| Crystal | Symmetry | Case | Method | HSE06+MBD-FI exfoliation energy [meV/Å²] |
|---|---|---|---|---|
| AlAsSe3 | Cmc21 | scheme: MBD-FI, parts: layers | HSE06+MBD-FI (on r2SCAN+rVV10's structures) | 12.3 |